{"compound": "dicopper tin trisulfide", "space_group": "No. 44", "method": "r2SCAN+rVV10", "net spin moment [μ_B/atom]": 0.0}
{"compound": "CaAuSi", "space_group": "Imm2", "method": "DFT (r2SCAN)", "net spin moment [μ_B/atom]": 0.0}
{"compound": "CsCrICl₂", "space_group": "No. 63", "method": "r2SCAN+rVV10", "net spin moment [μ_B/atom]": 0.0}
{"compound": "GaSnO(BO₃)", "space_group": "No. 62", "method": "r2SCAN+rVV10", "net spin moment [μ_B/atom]": 0.0}
{"compound": "BaSn4AsTe4", "space_group": "R-3m", "method": "DFT (r2SCAN)", "net spin moment [μ_B/atom]": 0.0}
{"compound": "Rb₂LiLuF₆", "space_group": "No. 186", "method": "hybrid DFT (HSE06)", "net spin moment [μ_B/atom]": 0.0}
{"compound": "Mg₂HgF₆", "space_group": "No. 162", "method": "DFT (r2SCAN)", "net spin moment [μ_B/atom]": 0.0}
{"compound": "K2Mn2O3", "space_group": "P21/c", "method": "DFT (r2SCAN)", "net spin moment [μ_B/atom]": 0.0}
{"compound": "CdPd₂F₆", "space_group": "No. 141", "method": "DFT (r2SCAN)", "net spin moment [μ_B/atom]": 0.0}
{"compound": "Mg₉S₈F₂", "space_group": "No. 115", "method": "DFT (PBE)", "net spin moment [μ_B/atom]": 0.0}
{"compound": "Na₃H(OH)₂", "space_group": "No. 66", "method": "DFT (PBE)", "net spin moment [μ_B/atom]": 0.0}
{"compound": "LiCuFeS₂", "space_group": "No. 11", "method": "DFT (r2SCAN)", "net spin moment [μ_B/atom]": 0.0}
{"compound": "Hf₂PbB", "space_group": "No. 194", "method": "DFT (r2SCAN)", "net spin moment [μ_B/atom]": 0.0}
{"compound": "Lu₃NiCu₂Al₃", "space_group": "No. 189", "method": "DFT (r2SCAN)", "net spin moment [μ_B/atom]": 0.0}
{"compound": "Zr₂PdSb₃", "space_group": "No. 115", "method": "DFT (r2SCAN)", "net spin moment [μ_B/atom]": 0.0}
{"compound": "Na₄AuBi₅", "space_group": "No. 123", "method": "r2SCAN+rVV10", "net spin moment [μ_B/atom]": 0.0}